When Ba2YS3 (C2/m) (at 300 K) is calculated with r2SCAN+rVV10, the Λ_median of heat-carrying phonons is 68 nm, the median v_g of heat-carrying phonons is 2.3 km s⁻¹ and the median lifetime of the phonons responsible for heat conduction is 27 ps.